Calculated properties

Crystal, Space group, Method, Maximum phonon energy [meV]
Ga₂CuRh₂MnTi₂, "P4̄m2, no. 115", DFT (r2SCAN), 39